Compound & Space group & Functional & Result \\
\hline
V2N & Pnnm, No. 58 & r2SCAN & unit-cell volume (6 atoms) 61.84 Å³; volume per atom 10.31 Å³ \\
Sr2HfMoN4 & C2/m & revPBE & unit-cell volume (16 atoms) 221.3 Å³; volume per atom 13.83 Å³ \\
Pb5TaHfTe & Pmmn, No. 59 & r²SCAN+rVV10 & unit-cell volume (Z = 2) 454.1 Å³ \\
KB4CN3 & P6_3/mmc, No. 194 & r2SCAN & unit-cell volume (Z = 2) 241.2 Å³ \\
ZnBe2As2 & P3m1, No. 156 & PBEsol & unit-cell volume 85.61 Å³; number of atoms in the cell 5 \\
AlBN2 & P-6m2, No. 187 & PBE+D3(BJ) & unit-cell volume (12 atoms) 147.7 Å³ \\
Ti2ZrHfO8 & C222, No. 21 & PBE & unit-cell volume 312.9 Å³; number of formula units Z 2 \\
YAgTe2 & P-421m & LDA & unit-cell volume 220.1 Å³; number of formula units Z 2; volume per atom 27.52 Å³ \\
GaAlFeMnF10 & Cm, No. 8 & SevenNet-l3i5 (machine-learned potential) & unit-cell volume 364.3 Å³; number of formula units Z 2 \\
HgTe & P6422 & Stillinger-Weber (force field) & unit-cell volume 188.0 Å³; number of atoms in the cell 6 \\
LiSiB & P6_3mc, No. 186 & r2SCAN & unit-cell volume 62.10 Å³; number of formula units Z 2 \\
PtNi & Pm-3m, No. 221 & r2SCAN & unit-cell volume 25.83 Å³; number of formula units Z 1 \\